First-principles data

formula & space group & functional & remark & result \\
\hline
Cs1 Li1 Se1 & P4/nmm, #129 & PET-OMat-S (machine-learned potential) & - & unit cell volume (6 atoms) 180.1 Å³ \\
Al1 As1 In2 Sb2 & P3m1, #156 & SevenNet-0 (machine-learned potential) & - & unit cell volume (6 atoms) 191.9 Å³ \\
S1 Se1 Te4 Zn6 & I222, #23 & PET-OMat-S+D3(BJ) (machine-learned potential) & - & unit cell volume (Z = 2) 554.2 Å³ \\
C1 N1 Nb1 Sc1 & P-6m2, #187 & PET-MAD-S 1.6 (machine-learned potential) & - & unit cell volume (Z = 2) 90.40 Å³; volume per atom 11.30 Å³ \\
cadmium indium sulfide (CdIn2S4) & Fd-3m, #227 & DFT (r2SCAN) & - & unit cell volume 1301 Å³; number of atoms in the cell 56; volume per atom 23.24 Å³ \\
Sb1 Se4 Te1 & P-1, #2 & r2SCAN+rVV10 & - & unit cell volume 330.4 Å³; number of formula units Z 2 \\
Br4 Hg1 Pb1 Tl2 & C2/m, #12 & DFT (r2SCAN) & - & unit cell volume 552.5 Å³; number of formula units Z 2; volume per atom 34.53 Å³ \\
Ge7Si & P3m1 & MACE-MPA-0+D3(BJ) (machine-learned potential) & - & unit cell volume 179.7 Å³; number of atoms in the cell 8 \\
Ga1 In1 N4 Sc2 & P4mm, #99 & PET-OMAD-S+D3(BJ) (machine-learned potential) & - & unit cell volume 87.21 Å³; number of formula units Z 1; volume per atom 10.90 Å³ \\
Al1 Ga4 In1 & C2/m, #12 & DFT (r2SCAN) & - & unit cell volume (Z = 2) 238.6 Å³ \\
Ti3AlCo4 & Im-3m & DFT (PBEsol) & - & unit cell volume 197.4 Å³; number of atoms in the cell 16; volume per atom 12.34 Å³ \\
Ge3 Si2 Sn1 & I-4m2, #119 & WC & - & unit cell volume 287.0 Å³; number of formula units Z 2 \\
Ga2 In1 N5 Sc2 & C2/m, #12 & HISS & - & unit cell volume 212.7 Å³; number of formula units Z 2 \\
CsCl-type CoHf & - & MACE-MPA-0 (machine-learned potential) & not the ground state & unit cell volume (2 atoms) 31.20 Å³ \\
PtCoGeSi & Pmc21 & SevenNet-l3i5 (machine-learned potential) & - & unit cell volume (Z = 2) 114.8 Å³ \\
zircon-type BVO & - & DFT (r2SCAN) & - & unit cell volume (24 atoms) 344.8 Å³ \\